| Formula | Symmetry | Theory | Result |
|---|---|---|---|
| BF5Tl | P-1 | r2SCAN + SOC | SOC-induced valence-band spin splitting 0.00 meV; VB spin-splitting coefficient α 0.00 eV Å; conduction-band spin splitting 0.00 meV; k-linear conduction-band spin-splitting coefficient 0.00 eV Å |
| CsRb2SbSe4 | I-4 | r2SCAN + SOC | SOC-induced valence-band spin splitting 3 meV; VB spin-splitting coefficient α 0.07 eV Å; conduction-band spin splitting 0.00 meV |